Ir4Pd (C2/m)
functional: DFT-PBE
volume of the conventional unit cell: 146.3 Å³
number of atoms in the cell: 10
volume per atom: 14.63 Å³

K3RbO2 (P-4m2, #115)
functional: PET-OMAD-S (machine-learned potential)
volume of the conventional unit cell (6 atoms): 133.1 Å³
volume per atom: 22.18 Å³